Simulation summary

compound & symmetry & system & theory & remark & result \\
\hline
tetragonal Tl5Pb4 & I4/mmm & - & Eliashberg theory (on r2SCAN's linear response, with PBEsol's spin-orbit correction) & - & electronic heat capacity coefficient calculated with r2SCAN, after any correction for spin-orbit interaction 27.16 mJ/(mol K²); anisotropic Eliashberg Tc with the r2SCAN functional (incl. SOC correction, if any) 5.7 K; electron-phonon coupling constant λ 1.66; isotropic Eliashberg T_c (r2SCAN, SOC-corrected where applicable) 5.6 K; superconducting gap variation across the Fermi surface (r2SCAN, SOC-corrected where applicable) 19 %; London magnetic penetration depth of the defect-free crystal (r2SCAN plus any SOC correction) 64 nm \\
orthorhombic BaZnInGa2 & Imm2 & - & DFT (r2SCAN) & - & unit-cell parameter a 4.569 angstrom; unit cell dimension b 4.589 angstrom; c-axis length 11.35 angstrom; density 6.377 g cm⁻³; average nearest-neighbor distance 2.824 angstrom \\
hexagonal AlCm3TiS7 & P63 & - & DFT (r2SCAN) & - & energy above the hull (EAH) 11 meV per atom; cohesive energy per atom 5.32 eV atom⁻¹; density 6.68 g cm⁻³; net magnetisation 5 μB per formula unit; formation energy with SOC -1.941 eV atom⁻¹ \\
orthorhombic Li3Sr2NbN4 & Pnnm & - & DFT (r2SCAN) & - & α_e 2.11; polaron binding energy for electrons 106 meV \\
Sc6Fe2Ag & Immm & - & DFT (r2SCAN) & - & N_3d(E_F) of Sc in states/(eV·Sc atom) 1.01; N_3d(E_F) of Fe in states/(eV·Fe atom) 0.74; N_4d(E_F) of Ag in states/(eV·Ag atom) 0.056 \\
YAlTeO6 & P-31c & Y vacancy & r2SCAN with HSE06 band edges & - & (3-/2-) thermodynamic transition level above the valence band edge 2.43 eV; (3-/2-) thermodynamic transition level below the conduction band edge 3.20 eV \\
tetragonal CaMnCoGe2 & I-4m2 & - & DFT (r2SCAN) & - & main component V_zz of the EFG tensor at Ca -1.02 ×10²¹ V/m²; electric field gradient asymmetry η at the calcium nucleus 0.00; Ca NQCC (absolute value) 1.01 MHz; max. NQR freq. (Ca) 0.217 MHz; main component V_zz of the EFG tensor at Mn 1.21 ×10²¹ V/m²; electric field gradient asymmetry η at the manganese nucleus 0.00 \\
Mg2PtGa & P63/mmc & - & DFT (r2SCAN) & - & absorptive part of the interband relative permittivity at 3 eV 10; absorptive part of the interband relative permittivity at 5 eV 6.5 \\
hexagonal Laves phase NbCr2 & - & - & DFT (PBEsol) & - & computed E_gap 0.00 eV \\
monoclinic CuGeSe3 & C2/m & - & r2SCAN+rVV10 & - & stiffness matrix element C46 7.1 GPa \\
tetragonal LaHgGa2Al4 & P4/mmm & - & vdW-DF-C09 & - & density of states within about 0.2 eV of the Fermi energy 0.349 states/eV per atom \\
amorphous Ge–Sb–S (35 at.% Ge, 15 at.% Sb and 50 at.% S) & - & - & r2SCAN+rVV10 & a learned potential made the glass; its conductivities tend to be high & Cahill-Watson-Pohl minimum thermal conductivity at T = 300 K 0.40 W/(m K); Cahill-Pohl lower limit to the thermal conductivity at high T 0.41 W/(m K); longitudinal sound velocity 2.99 km s⁻¹; v_T 1.70 km s⁻¹ \\